V3Sn(111) contact to CaO2H2(0001)
functional: r²SCAN+rVV10 with HSE06 band edges
remark: this method failed a lab check: a barrier's change between two metals on one substrate
electron barrier height: 1.58 eV
hole barrier height: 4.56 eV

NiAl(110)/Si3N4(10−10) (β-silicon nitride structure)
functional: r²SCAN+rVV10 with HSE06 band edges
electron barrier height: 3.23 eV

Mo2B/ZnTe(001) interface
functional: r²SCAN with HSE06 band edges
remark: this method failed its lab check
electron barrier height: 1.65 eV
hole barrier height: 0.31 eV

LaSn3(110) contact to ferroelectric orthorhombic HfO2(100)
functional: r²SCAN+rVV10 with HSE06 band edges
remark: this method failed a lab check: a barrier's change between two metals on one substrate
electron barrier height: 1.37 eV
hole barrier height: 4.67 eV